According to r2SCAN, Cd2Ti3O8 in C2/m, monoclinic has a V/N of 12.0 Å3/atom.

According to r2SCAN, Ni4BeSi in Pmn21, orthorhombic has a V/N of 10.0 Å3/atom.